NaCuZnF6 (R-3) by r2SCAN -> atomic volume 12.2 Å^3/atom
TaW2 (Fmmm) by rev-vdW-DF2 -> atomic volume 16.5 Å^3/atom